Calculated properties

[revPBE] InAl5N6 [R32]: unit cell volume (hexagonal axes) = 396.4 Å³, number of formula units Z = 3
[DFT (PBEsol)] stannic oxide [P4₂/nmc, No. 137]: volume of the conventional unit cell = 68.43 Å³, number of atoms in the cell = 6
[r2SCAN meta-GGA] ScMn3Co8Si4 [Pm-3m]: unit cell volume (Z = 1) = 180.0 Å³
[DFT (PBE)] SnTi3O8 [P3m1]: unit cell volume (12 atoms) = 311.0 Å³
[r2SCAN+D3(BJ)] ZrTiS₄ [P2/m, No. 10]: volume of the unit cell = 125.1 Å³, number of atoms in the cell = 6, volume per atom = 20.85 Å³
[DFT (PBE)] Sr₇CaTi₈O₂₄ [Pm3̄m, No. 221]: conventional cell volume = 487.2 Å³, number of formula units Z = 1
[PET-OMAD-S+D3(BJ) (machine-learned potential)] MgGa₂S₂Te₂ [C2, No. 5]: volume of the unit cell = 351.9 Å³, number of formula units Z = 2
[r2SCAN meta-GGA] Ni₃Ga₄ [R3̄m, No. 166]: unit cell volume (hexagonal axes, 21 atoms) = 274.5 Å³, volume per atom = 13.07 Å³
[r2SCAN+rVV10] germanium(II) sulfide [Amm2, No. 38]: cell volume V = 255.0 Å³, number of formula units Z = 6, volume per atom = 21.25 Å³
[r2SCAN meta-GGA] Cd2GeSe4 [I-42m]: volume of the conventional unit cell (14 atoms) = 402.9 Å³
[r2SCAN meta-GGA] Cd₅(BO₃)₃Cl [Cm, No. 8]: cell volume (36 atoms) = 454.0 Å³
[r2SCAN meta-GGA] Sc₂Zr₂GeSi₂Se [Cmcm, No. 63]: unit cell volume = 596.2 Å³, number of atoms in the cell = 32